Task: estimate the r2SCAN meta-GGA result for double perovskite Cs₂NaBiF₆.
Answer: calculated density 5.29 g cm⁻³ and energy of cohesion 3.86 eV/atom

Q: What does r2SCAN meta-GGA give for the cesium beryllium arsenide Cs₄BeAs₂ [R3̄m, #166]?
A: The calculated density is 3.77 g cm⁻³ and the energy of cohesion is 2.31 eV/atom.